DFT results

Ti3Mo5 in Im-3m was studied in r2SCAN, where its DOS near EF (about ±0.4 eV) equals 1.188 states/eV per atom.
Within r2SCAN, amorphous Cu50Zr29Au11Si10 alloy (at.%) (remark: a learned potential made the glass) is found to have a mass density ρm of 8.739 g cm⁻³ and a ΔEf of -0.241 eV/atom.
Sr2Ge3 in Cmcm was studied in r2SCAN, where its partial DOS of Sr 4d states at EF per eV and Sr atom equals 0.34, its partial DOS of Ge 4s states at EF per eV and Ge atom equals 0.098 and its partial DOS of Ge 4p states at EF per eV and Ge atom equals 0.36.
Within PBEsol, La2CuAg in R3m (remark: without LO-TO splitting) is found to have a highest phonon wavenumber at q = 0 (without LO–TO splitting) of 130 cm^-1.
Within r²SCAN with HSE06 band edges, the point defect Y_{Sr} in Sr(NO3)2 in Pa-3 is found to have a no. of unpaired e⁻ (charge +1) of 0.00 and a no. of unpaired e⁻ (charge 0) of 1.
Within PET-OMat-S (machine-learned potential), TiAu4Al3 in P4/mmm is found to have a bulk modulus K of 122 GPa.
YSnSi in Cmcm was studied in r2SCAN, where its volume equals 23.3 A^3/atom.
Within r2SCAN, Ca2Pd3O8 in C2/m (at 300 kelvin) is found to have a lattice thermal conductivity of 18 W/m·K, a lattice thermal conductivity κ_pure of isotopically pure material of 18 W/m·K, a lattice thermal conductivity including grain-boundary scattering (100 nm grains) of 9.7 W/m·K, a thermal diffusivity α (lattice only) of 7.4 mm²/s, a CV per unit volume of 2.44 MJ/(m³ K) and a heat-capacity-weighted anharmonic phonon linewidth as a percentage of frequency of 0.68.
Within HSE06, Rb2HfBr5F in I4mm is found to have a theoretical minimum direct energy gap of 4.24 eV, a theoretical Eg (with SOC) of 4.10 eV and a theoretical Eg^dir (with SOC) of 4.10 eV.
Within r²SCAN with HSE06 band edges, the point defect Li_{Mg} in chalcopyrite MgSiAs2 (in the growth regime where the defect forms most readily) is found to have a defect formation energy with EF halfway between the VBM and CBM of 0.34 eV.
ScTi2W in P4/mmm was studied in r2SCAN, where its ⟨q_Bader⟩(Sc) equals 1.05 e, its ⟨q_Bader⟩(Ti) equals 0.46 e and its ⟨q_Bader⟩(W) equals -1.97 e.
Within r2SCAN, Y4CuIn in P21/m is found to have an In quadrupolar coupling constant CQ (absolute value) of 100 MHz and a position of the highest-frequency peak in the indium NQR spectrum of 16.3 MHz.